First-principles data

Crystal	Symmetry	Case	experiment	Theory	ΔH_f [eV atom⁻¹]
SrAuP	P-6m2, hexagonal	-	-	MACE-MPA-0 (machine-learned potential)	-0.91
Sr3Tm2Si5	P2_1/m, monoclinic	-	-	r2SCAN	-0.65
Li3TmSc2Se6	C2/m, monoclinic	-	-	r2SCAN	-1.87
BiSe2	C2/m, monoclinic	-	-	r²SCAN+rVV10	-0.30
RbLiMoO4	P63	-	-	r2SCAN	-2.31
NiPd5C2	C2, monoclinic	-	-	r2SCAN	0.15
Li2Mo3Te4	P-1, triclinic	-	-	r²SCAN+rVV10	-0.55
FeBi2	I4/mcm, tetragonal	-	-	r2SCAN	0.36
CdBr2	Fm-3m, cubic	-	CdBr2 (R-3m): formation enthalpy -75.8 kcal/mol (298 K)	PET-MAD-S 1.6+D3(BJ) (machine-learned potential)	-0.93
YRhGe3	I4mm, tetragonal	-	-	r2SCAN	-0.66
α-GdC2	-	-	formation enthalpy -101.2 kJ/mol (298 K, solid-state galvanic cell)	LDA	-0.18
Nb4FeCu	P4/mbm, tetragonal	2 + 2 superlattice	-	SevenNet-l3i5 (machine-learned potential)	0.02
MgPd8	I4/mmm, tetragonal	-	-	r2SCAN	-0.23
C9H7BrO2	P1, triclinic	-	-	r²SCAN+rVV10	-0.12
C20H18B2N2O12	P-1	-	-	r²SCAN+rVV10	-0.59
Sr2LuInTe4	Imma, orthorhombic	C2/m order with 46% unlike pairs	-	PET-OMat-S (machine-learned potential)	-1.26